Calculated properties

## GdCmZr2O7 (space group Imma, #74)
DFT-r2SCAN results
cell volume V: 599.7 Å³
number of atoms in the cell: 44

## InBiSb2S6 (space group R3m, #160)
r2SCAN+D3(BJ) results
unit cell volume (hexagonal axes, Z = 3): 726.8 Å³
volume per atom: 24.23 Å³

## double perovskite MoZnBa2O6
PET-OMAD-S+D3(BJ) (machine-learned potential) results
volume of the unit cell: 515.1 Å³
number of formula units Z: 4

## ZnHgCdTe3 (space group P3m1, #156)
DFT-PBE results
unit-cell volume: 204.9 Å³
number of formula units Z: 1

## BaSe (barium selenide) (space group P6_3/mmc, #194)
DFT-r2SCAN results
unit cell volume: 145.1 Å³
number of atoms in the cell: 4

## Fe2Sr2LiN3 (space group C2/c, #15)
DFT-r2SCAN results
cell volume V (Z = 4): 489.0 Å³
volume per atom: 15.28 Å³

## Ca4SeS3 (space group P4/mmm, #123)
DFT-r2SCAN results
conventional cell volume: 190.9 Å³
number of formula units Z: 1
volume per atom: 23.86 Å³

## AgBa2LiAs2 (space group P-6m2, #187)
N12 results
volume of the unit cell (Z = 1): 160.1 Å³

## CeB2C (space group R-3m, #166)
DFT-r2SCAN results
cell volume V (hexagonal axes): 428.8 Å³
number of atoms in the cell: 36
volume per atom: 11.91 Å³

## Pt2Al3 (space group P-3m1)
DFT-PBEsol results
unit cell volume (Z = 1): 79.69 Å³
volume per atom: 15.94 Å³

## Bi2Te (space group P-3m1, #164)
GFN1-xTB (tight binding) results
conventional cell volume: 378.3 Å³
number of formula units Z: 4

## Ti3Ge2Si (space group P6_3/mmc, #194)
DFT-PBE results
conventional cell volume: 208.0 Å³
number of formula units Z: 2

## Zn4CBr4 (space group I4/mmm)
PET-OMat-S (machine-learned potential) results
unit cell volume (18 atoms): 339.9 Å³

## In2AsP (space group P-4m2, #115)
PET-OMAD-S (machine-learned potential) results
volume of the conventional unit cell: 107.1 Å³
number of formula units Z: 1

## Cd5Ag5La2 (space group Pmmm, #47)
DFT-r2SCAN results
unit cell volume: 270.4 Å³
number of atoms in the cell: 12

## FeKSb2 (space group Pmma, #51)
r2SCAN+rVV10 results
unit cell volume: 465.0 Å³
number of atoms in the cell: 16